Calculated properties

- tetragonal MoRh4Zn3 (P4/mmm): r2SCAN meta-GGA mean Bader effective charge QB of Mo 1.01 e, mean Bader effective charge QB of Rh -0.57 e, mean Bader effective charge QB of Zn 0.42 e
- monoclinic Ca4UN4 (C2/m): r2SCAN meta-GGA formation enthalpy -1.33 eV atom⁻¹
- triclinic Al(NH3)3Cl3 (P-1): r2SCAN+rVV10 convex hull distance ΔE_hull 0.0 meV atom⁻¹, cohesive energy 3.60 eV atom⁻¹, density 1.80 g/cm³
- rhombohedral Sc2SbBi (R-3m): r2SCAN meta-GGA formation enthalpy -1.00 eV atom⁻¹